Calculated properties

C₁₈H₉F₄N₃O₄ (P1̄, no. 2) by r²SCAN+rVV10 -> volume 10.6 Å^3/atom